DFT results

formula, symmetry, functional, result
LaTa2Al4, "I4/mmm, no. 139", DFT (r2SCAN), ρλ figure of merit along the worst transport axis 20.5 ×10⁻¹⁶ Ω m²
Co2InGa, P4/mmm, DFT (r2SCAN), ρλ figure of merit along the worst transport axis 20.7 ×10⁻¹⁶ Ω m²
Mg6Pt5Ga, "Immm, no. 71", DFT (r2SCAN), ρλ figure of merit along the worst transport axis 20.2 ×10⁻¹⁶ Ω m²
HfPtCu, I4mm, DFT (r2SCAN), ρλ figure of merit along the worst transport axis 18.6 ×10⁻¹⁶ Ω m²
Ti2BiAs, "P6_3/mmc, no. 194", DFT (r2SCAN), ρλ figure of merit along the worst transport axis 36.2 ×10⁻¹⁶ Ω m²
CeReH9, "P6_3/mmc, no. 194", DFT (r2SCAN), ρλ figure of merit along the worst transport axis 182 ×10⁻¹⁶ Ω m²; spin polarization P of the electric current -27 %
Ca6Zn2O, "P2_1/c, no. 14", DFT (r2SCAN), ρλ figure of merit along the worst transport axis 34.3 ×10⁻¹⁶ Ω m²; spin polarization P of the electric current 10 %
CoIrGe, Pnma, DFT (r2SCAN), ρλ figure of merit along the worst transport axis 20.3 ×10⁻¹⁶ Ω m²; spin polarization P of the electric current 22 %
V5Ga4, "I4/mmm, no. 139", DFT (r2SCAN), ρλ figure of merit along the worst transport axis 43.8 ×10⁻¹⁶ Ω m²; spin polarization P of the electric current 47 %
Ba3Zn2Bi4, "C2/m, no. 12", r²SCAN+rVV10, ρλ figure of merit along the worst transport axis 564 ×10⁻¹⁶ Ω m²
CaLaIr2Al, "Imm2, no. 44", DFT (r2SCAN), ρλ figure of merit along the worst transport axis 33.5 ×10⁻¹⁶ Ω m²
HfBe5, "P6/mmm, no. 191", DFT (r2SCAN), ρλ figure of merit along the worst transport axis 20.9 ×10⁻¹⁶ Ω m²
AgPtBr2F4, C2/m, DFT (r2SCAN), ρλ figure of merit along the worst transport axis 287 ×10⁻¹⁶ Ω m²
LaCu2Ag, R-3m, DFT (r2SCAN), ρλ figure of merit along the worst transport axis 24.7 ×10⁻¹⁶ Ω m²
ScAu2, "I4/mmm, no. 139", DFT (r2SCAN), ρλ figure of merit along the worst transport axis 17.2 ×10⁻¹⁶ Ω m²
Ta4W3, "I4/mmm, no. 139", DFT (r2SCAN), ρλ figure of merit along the worst transport axis 10.4 ×10⁻¹⁶ Ω m²
HfTe, "Pnma, no. 62", DFT (r2SCAN), ρλ figure of merit along the worst transport axis 59.7 ×10⁻¹⁶ Ω m²
Ta5Mn6Al, "Immm, no. 71", DFT (r2SCAN), ρλ figure of merit along the worst transport axis 30.3 ×10⁻¹⁶ Ω m²; spin polarization P of the electric current -43 %
Hf8Pd3Ag, P4/mmm, DFT (r2SCAN), ρλ figure of merit along the worst transport axis 36.1 ×10⁻¹⁶ Ω m²
NbRhPt2, "P4/mmm, no. 123", DFT (r2SCAN), ρλ figure of merit along the worst transport axis 29.5 ×10⁻¹⁶ Ω m²
Ba2AgAs3, "Fmmm, no. 69", r²SCAN+rVV10, ρλ figure of merit along the worst transport axis 123 ×10⁻¹⁶ Ω m²
Sc3Rh2Si3, Cmcm, DFT (r2SCAN), ρλ figure of merit along the worst transport axis 41.4 ×10⁻¹⁶ Ω m²
FeCoP, Pnma, DFT (r2SCAN), ρλ figure of merit along the worst transport axis 47.1 ×10⁻¹⁶ Ω m²; spin polarization P of the electric current 50 %
LuCuAl, "P-62m, no. 189", DFT (r2SCAN), ρλ figure of merit along the worst transport axis 15.4 ×10⁻¹⁶ Ω m²
Y2Pd4InGe3, "P-4m2, no. 115", DFT (r2SCAN), ρλ figure of merit along the worst transport axis 15.6 ×10⁻¹⁶ Ω m²
Ta2MoPd, "P4/mmm, no. 123", DFT (r2SCAN), ρλ figure of merit along the worst transport axis 9.24 ×10⁻¹⁶ Ω m²
AgZn8Ga2, C2/m, DFT (r2SCAN), ρλ figure of merit along the worst transport axis 17.1 ×10⁻¹⁶ Ω m²
Ca2Pt2ZnAl, "Ibam, no. 72", DFT (r2SCAN), ρλ figure of merit along the worst transport axis 50.6 ×10⁻¹⁶ Ω m²
Ba2MgAl, "Cmcm, no. 63", DFT (r2SCAN), ρλ figure of merit along the worst transport axis 79.1 ×10⁻¹⁶ Ω m²; spin polarization P of the electric current 24 %
Ni6InTe2, "I4mm, no. 107", DFT (r2SCAN), ρλ figure of merit along the worst transport axis 62.0 ×10⁻¹⁶ Ω m²
Lu5Ge3, P63/mcm, DFT (r2SCAN), ρλ figure of merit along the worst transport axis 44.3 ×10⁻¹⁶ Ω m²
TaNi6Al, P4/mmm, DFT (r2SCAN), ρλ figure of merit along the worst transport axis 52.3 ×10⁻¹⁶ Ω m²